DFT results

According to r²SCAN, Ac2O2S in P-3m1 has a 6d-projected electron count per Ac site in the occupied bands of 1.2, a centroid of the occupied Ac 6d PDOS (E_VBM = 0) of -1.79 eV, a 5f-projected electron count per Ac site in the occupied bands of 0.4, a centroid of the occupied Ac 5f PDOS (E_VBM = 0) of -1.26 eV, a 2p-projected electron count per O site in the occupied bands of 4.7 and a centroid of the occupied O 2p PDOS (E_VBM = 0) of -1.55 eV.

At the r²SCAN level, Y6Al2Sb in Immm shows a 5p-projected electron count per Sb site in the occupied bands of 3.7 and a barycentre of the filled part of the Sb 5p band referenced to the Fermi energy of -3.13 eV.

According to r2SCAN+rVV10, C₁₄H₁₂CdN₈S₂ in P-1 has a 4d-projected electron count per Cd site in the occupied bands of 10, a centroid of the occupied Cd 4d PDOS (E_VBM = 0) of -7.10 eV, a 2p-projected electron count per C site in the occupied bands of 2.6, a centroid of the occupied C 2p PDOS (E_VBM = 0) of -5.21 eV, a 2p-projected electron count per N site in the occupied bands of 3.5 and a centroid of the occupied N 2p PDOS (E_VBM = 0) of -3.98 eV.

At the r²SCAN level, Y₂BiIrO₈ in Cmmm shows a 5d-projected electron count per Ir site in the occupied bands of 6.2, a centroid of the occupied Ir 5d PDOS (E_VBM = 0) of -4.21 eV, a 2p-projected electron count per O site in the occupied bands of 4.9 and a centroid of the occupied O 2p PDOS (E_VBM = 0) of -2.86 eV.

According to r²SCAN, ZnTi₅N₆ in C2/m has a 3d-projected electron count per Zn site in the occupied bands of 10, a barycentre of the filled part of the Zn 3d band referenced to the Fermi energy of -7.71 eV, a 3d-projected electron count per Ti site in the occupied bands of 2.4, a barycentre of the filled part of the Ti 3d band referenced to the Fermi energy of -4.04 eV, a 2p-projected electron count per N site in the occupied bands of 4.3 and a barycentre of the filled part of the N 2p band referenced to the Fermi energy of -5.10 eV.

According to r²SCAN, Li₄Pt₂CdZn in P-4m2 has a 5d-projected electron count per Pt site in the occupied bands of 9.5, a barycentre of the filled part of the Pt 5d band referenced to the Fermi energy of -2.87 eV, a 4d-projected electron count per Cd site in the occupied bands of 10, a barycentre of the filled part of the Cd 4d band referenced to the Fermi energy of -9.00 eV, a 3d-projected electron count per Zn site in the occupied bands of 10 and a barycentre of the filled part of the Zn 3d band referenced to the Fermi energy of -7.19 eV.

At the r²SCAN level, YInAl₂ in P4/mmm shows a 3p-projected electron count per Al site in the occupied bands of 2.0 and a barycentre of the filled part of the Al 3p band referenced to the Fermi energy of -3.23 eV.

According to r²SCAN, Y₅Pt₂ in C2/c has a 4d-projected electron count per Y site in the occupied bands of 2.0, a barycentre of the filled part of the Y 4d band referenced to the Fermi energy of -1.73 eV, a 5d-projected electron count per Pt site in the occupied bands of 8.9 and a barycentre of the filled part of the Pt 5d band referenced to the Fermi energy of -3.77 eV.

At the r²SCAN level, Cu₃FeS₄ in I-42m shows a 3d-projected electron count per Cu site in the occupied bands of 9.6, a barycentre of the filled part of the Cu 3d band referenced to the Fermi energy of -2.47 eV, a 3d-projected electron count per Fe site in the occupied bands of 6.2, a barycentre of the filled part of the Fe 3d band referenced to the Fermi energy of -3.84 eV, a 3p-projected electron count per S site in the occupied bands of 4.9 and a barycentre of the filled part of the S 3p band referenced to the Fermi energy of -3.66 eV.

According to r²SCAN, Er₂O₂Se in P-3m1 has a 5d-projected electron count per Er site in the occupied bands of 1.3, a centroid of the occupied Er 5d PDOS (E_VBM = 0) of -3.64 eV, a 2p-projected electron count per O site in the occupied bands of 4.9, a centroid of the occupied O 2p PDOS (E_VBM = 0) of -3.64 eV, a 4p-projected electron count per Se site in the occupied bands of 4.7 and a centroid of the occupied Se 4p PDOS (E_VBM = 0) of -1.98 eV.

At the r²SCAN level, Mo₂RuSi in Immm shows a 4d-projected electron count per Mo site in the occupied bands of 5.3, a barycentre of the filled part of the Mo 4d band referenced to the Fermi energy of -3.23 eV, a 4d-projected electron count per Ru site in the occupied bands of 7.4, a barycentre of the filled part of the Ru 4d band referenced to the Fermi energy of -3.26 eV, a 3p-projected electron count per Si site in the occupied bands of 2.7 and a barycentre of the filled part of the Si 3p band referenced to the Fermi energy of -4.67 eV.

At the r²SCAN level, ScGa₅Al in P4/mmm shows a 3p-projected electron count per Al site in the occupied bands of 2.1 and a barycentre of the filled part of the Al 3p band referenced to the Fermi energy of -5.42 eV.

At the r²SCAN level, YbPtGa in Pnma shows a 4s-projected electron count per Ga site in the occupied bands of 1.1, a barycentre of the filled part of the Ga 4s band referenced to the Fermi energy of -6.78 eV, a 4p-projected electron count per Ga site in the occupied bands of 2.1 and a barycentre of the filled part of the Ga 4p band referenced to the Fermi energy of -3.13 eV.

According to r²SCAN, CsVF₆ in R-3m has a 5p-projected electron count per Cs site in the occupied bands of 6.0, a centroid of the occupied Cs 5p PDOS (E_VBM = 0) of -3.38 eV, a 3d-projected electron count per V site in the occupied bands of 2.6, a centroid of the occupied V 3d PDOS (E_VBM = 0) of -3.17 eV, a 2p-projected electron count per F site in the occupied bands of 5.5 and a centroid of the occupied F 2p PDOS (E_VBM = 0) of -1.43 eV.

According to r2SCAN+rVV10, C₄H₈CdF₄MoN₂O₄ in P3₂21 has a 2p-projected electron count per N site in the occupied bands of 3.6, a centroid of the occupied N 2p PDOS (E_VBM = 0) of -4.39 eV, a 1s-projected electron count per H site in the occupied bands of 0.5, a centroid of the occupied H 1s PDOS (E_VBM = 0) of -6.19 eV, a 4d-projected electron count per Cd site in the occupied bands of 10 and a centroid of the occupied Cd 4d PDOS (E_VBM = 0) of -5.92 eV.

At the r²SCAN level, Ca13Ir2 in P-1 shows a 5d-projected electron count per Ir site in the occupied bands of 9.0 and a barycentre of the filled part of the Ir 5d band referenced to the Fermi energy of -2.09 eV.

According to r2SCAN+U, K2Fe(SO4)2·6H2O in P21/c has a 3p-projected electron count per K site in the occupied bands of 6.0, a centroid of the occupied K 3p PDOS (E_VBM = 0) of -12.98 eV, a 3d-projected electron count per Fe site in the occupied bands of 6.2, a centroid of the occupied Fe 3d PDOS (E_VBM = 0) of -3.06 eV, a 1s-projected electron count per H site in the occupied bands of 0.4 and a centroid of the occupied H 1s PDOS (E_VBM = 0) of -8.83 eV.

At the r²SCAN level, SrTiO₃ in Imma shows a 3d-projected electron count per Ti site in the occupied bands of 2.0, a centroid of the occupied Ti 3d PDOS (E_VBM = 0) of -3.35 eV, a 2p-projected electron count per O site in the occupied bands of 5.1 and a centroid of the occupied O 2p PDOS (E_VBM = 0) of -2.26 eV.

At the r2SCAN+U level, LiCaMoF₆ in P4₂nm shows a 4d-projected electron count per Mo site in the occupied bands of 3.8, a centroid of the occupied Mo 4d PDOS (E_VBM = 0) of -2.37 eV, a 2p-projected electron count per F site in the occupied bands of 5.7 and a centroid of the occupied F 2p PDOS (E_VBM = 0) of -4.19 eV.

At the r2SCAN+rVV10 level, PbYGaCl₆ in P4₂nm shows a 6s-projected electron count per Pb site in the occupied bands of 2.0, a centroid of the occupied Pb 6s PDOS (E_VBM = 0) of -6.65 eV, a 6p-projected electron count per Pb site in the occupied bands of 1.2, a 4d-projected electron count per Y site in the occupied bands of 1.6, a 4s-projected electron count per Ga site in the occupied bands of 2.0 and a centroid of the occupied Ga 4s PDOS (E_VBM = 0) of -2.38 eV.

According to r²SCAN, ZnF₃ in R-3c has a 3d-projected electron count per Zn site in the occupied bands of 9.7, a barycentre of the filled part of the Zn 3d band referenced to the Fermi energy of -4.54 eV, a 2p-projected electron count per F site in the occupied bands of 5.6 and a barycentre of the filled part of the F 2p band referenced to the Fermi energy of -1.94 eV.

According to r²SCAN, Y₂CoCuGe₄ in Amm2 has a 4d-projected electron count per Y site in the occupied bands of 2.2, a barycentre of the filled part of the Y 4d band referenced to the Fermi energy of -2.73 eV, a 3d-projected electron count per Co site in the occupied bands of 8.0, a barycentre of the filled part of the Co 3d band referenced to the Fermi energy of -1.68 eV, a 3d-projected electron count per Cu site in the occupied bands of 9.7 and a barycentre of the filled part of the Cu 3d band referenced to the Fermi energy of -3.88 eV.

At the r2SCAN+rVV10 level, YTe in P63/mmc shows a 4d-projected electron count per Y site in the occupied bands of 2.3, a 5s-projected electron count per Te site in the occupied bands of 1.6, a barycentre of the filled part of the Te 5s band referenced to the Fermi energy of -12.92 eV, a 5p-projected electron count per Te site in the occupied bands of 4.5 and a barycentre of the filled part of the Te 5p band referenced to the Fermi energy of -4.61 eV.

At the r²SCAN level, KCuRuF₆ in C2 shows a 2p-projected electron count per F site in the occupied bands of 5.6 and a centroid of the occupied F 2p PDOS (E_VBM = 0) of -5.40 eV.